Computed values

| compound | symmetry | theory | result |
|---|---|---|---|
| Y₂CuZn₄Ga₃ | P-4m2 | HSE06 | conventional cell volume 180.5 Å³; number of atoms in the cell 10 |
| Ge₂Sn₄S₄TeSe | Cm | r²SCAN | unit cell volume (48 atoms) 1281 Å³ |
| TeSeO₄ | Pmc2₁ | r2SCAN+rVV10 | conventional cell volume 171.0 Å³; number of formula units Z 2; volume per atom 14.25 Å³ |
| BiNi₃O₆ | P-31c | r2SCAN+U+rVV10 | unit cell volume (Z = 2) 213.4 Å³ |
| In₃GaP₄ | Pmm2 | r²SCAN | cell volume V 194.3 Å³; number of formula units Z 1 |
| Cu2Al | P4/nmm | PET-OMat-S (machine-learned potential) | unit cell volume 81.68 Å³; number of atoms in the cell 6 |
| Pd₂CuAl | Cmmm | r2SCAN+SOC | cell volume V (Z = 2) 109.0 Å³; volume per atom 13.62 Å³ |
| Ge₃Sn | R-3m | r²SCAN | conventional cell volume (hexagonal axes) 620.1 Å³; number of formula units Z 6 |
| Ag₂InGaS₄ | P-3m1 | r²SCAN | unit cell volume 177.3 Å³; number of formula units Z 1 |
| Y₄Fe₂InGe₄ | C2/m | r²SCAN | unit cell volume (22 atoms) 449.2 Å³ |
| iron orthotantalate | F222 | r2SCAN+rVV10 | unit cell volume 292.8 Å³; number of atoms in the cell 24 |
| ZrPtPdZn | F-43m | r²SCAN | cell volume V (Z = 4) 262.2 Å³ |
| LaNi₂Si₂N | P4/mmm | PBEsol | unit cell volume 82.67 Å³; number of formula units Z 1 |
| scandium trichloride | R-3 | r2SCAN+D3 | cell volume V (hexagonal axes, 24 atoms) 617.5 Å³ |
| β-LiAg | Pm-3m | PBEsol | volume of the unit cell (2 atoms) 30.06 Å³ |
| Mg2Cu2SnSb | P-4m2 | PBEsol | volume of the unit cell (6 atoms) 116.4 Å³ |
| Mo₄Al₃ | Fmmm | HSE06 | unit cell volume (Z = 4) 421.5 Å³ |
| ZrGe₂O₆ | C222 | MACE-MPA-0 (machine-learned potential) | unit-cell volume (Z = 2) 358.2 Å³ |
| Ir₃Te₂ | R32 | r²SCAN | cell volume V (hexagonal axes) 301.4 Å³; number of atoms in the cell 15 |
| C15 YRh₂ | - | PBEsol | volume of the conventional unit cell (24 atoms) 412.1 Å³ |
| InGa₄AlN₃As₃ | P3 | PBEsol | unit cell volume 205.0 Å³; number of atoms in the cell 12 |
| BeZnSi₂As₄ | C2 | MACE-MPA-0 (machine-learned potential) | unit-cell volume (Z = 6) 1001 Å³ |
| Cd₂AsCl | R3m | optB88-vdW | volume of the conventional unit cell (hexagonal axes) 348.5 Å³; number of atoms in the cell 12 |
| vanadium(III) oxyfluoride | Pna2₁ | r2SCAN+U | conventional cell volume 129.8 Å³; number of atoms in the cell 12; volume per atom 10.82 Å³ |